r²SCAN run on orthorhombic YbCoO3 (remark: the magnetic order is undecided) finished: total spin moment = 1.0 μB/formula unit
rev-vdW-DF2 run on rhombohedral HgSbAs [#160] finished: total spin moment = 0.00 μB/formula unit
r2SCAN+rVV10 run on hexagonal Mg2SbN [#194] finished: total spin moment = 0.00 μB/formula unit
r2SCAN+U run on rhombohedral Cu2FeSc2RhO7 [#160] finished: total spin moment = 0.00 μB/formula unit
r²SCAN run on orthorhombic Mn2Si [#62] finished: total spin moment = 5.47 μB/formula unit
LDA run on AuNi3 [Pmmm] (remark: another spin order may be lower) finished: total spin moment = 1.55 μB/formula unit
r²SCAN run on tetragonal Ba3LaZn4 [#123] finished: total spin moment = 0.26 μB/formula unit
r²SCAN run on Y8MnIn3 [P63mc] finished: total spin moment = 2.08 μB/formula unit
r²SCAN run on cubic ZrCo5 [#216] finished: total spin moment = 7.68 μB/formula unit
r2SCAN+rVV10 run on Si2H4O(OH)Cl [P1] finished: total spin moment = 0.00 μB/formula unit
r²SCAN run on rhombohedral ZrTi2Nb2N5 [#166] finished: total spin moment = 0.00 μB/formula unit
r2SCAN+U run on CaV3O5 [P21/m] finished: total spin moment = 0.00 μB/formula unit
r²SCAN run on monoclinic Cr3Se5 [#10] finished: total spin moment = 0.00 μB/formula unit
r²SCAN run on orthorhombic RbNaTa2O6 [#38] finished: total spin moment = 0.00 μB/formula unit
PBE+D3 run on calcite-type FeBO3 [R-3c] (remark: D3 may have made this false; in its own antiferromagnetic order) finished: total spin moment = 0.00 μB/formula unit
PBEsol run on orthorhombic Ti3VS8 [#71] finished: total spin moment = 0.13 μB/formula unit
r2SCAN+rVV10 run on triclinic RhIr2S5 [#2] (remark: the magnetic order is undecided) finished: total spin moment = 0.02 μB/formula unit
r²SCAN run on trigonal VAlSi14C16 [#156] finished: total spin moment = 0.00 μB/formula unit
r²SCAN run on rhombohedral Na3CuC4 [#155] finished: total spin moment = 0.00 μB/formula unit
r2SCAN+D4 run on Heusler Co2TiAl [Fm-3m] (remark: in its own antiferromagnetic order) finished: total spin moment = 0.00 μB/formula unit
PBEsol run on trigonal RbNaMoF6 [#149] (remark: another spin order may be lower) finished: total spin moment = 2.00 μB/formula unit
r2SCAN+rVV10 run on PdIn2GeTe5 [P21] finished: total spin moment = 0.00 μB/formula unit
PBEsol+U run on monoclinic KFeSe2 [#15] finished: total spin moment = 0.00 μB/formula unit
r²SCAN run on tetragonal CaUB4C4 [#128] finished: total spin moment = 0.00 μB/formula unit
r²SCAN run on CsTiF5 [Pnma] finished: total spin moment = 0.00 μB/formula unit
r²SCAN run on monoclinic Na2Ge4O9 [#5] finished: total spin moment = 0.00 μB/formula unit
PBEsol run on orthorhombic CdMnZnTe3 [#44] (remark: other calculations of this phase find no net moment) finished: total spin moment = 5.00 μB/formula unit
r²SCAN run on hexagonal DyIr3Be2 [#191] (remark: 4f moments left out) finished: total spin moment = 0.00 μB/formula unit
r2SCAN+D3 run on C15 GdFe2 [#227] finished: total spin moment = 3.36 μB/formula unit
vdW-DF-cx run on tetragonal TlLaOF2 [#129] finished: total spin moment = 0.00 μB/formula unit
LDA run on cubic CoNi3Al4 [#229] finished: total spin moment = 0.00 μB/formula unit
r²SCAN run on rhombohedral sodium aluminum fluoride (Na3AlF6) [#146] finished: total spin moment = 0.00 μB/formula unit